DFT results

orthorhombic KNaCa$_2$F$_2$Br$_4$ (space group Amm2) / DFT-LDA / volume of the conventional unit cell 509.2 Å³ / number of formula units Z 2
SnSe (space group R-3m) / r²SCAN+rVV10 / volume of the conventional unit cell (hexagonal axes) 344.8 Å³ / number of atoms in the cell 12 / volume per atom 28.73 Å³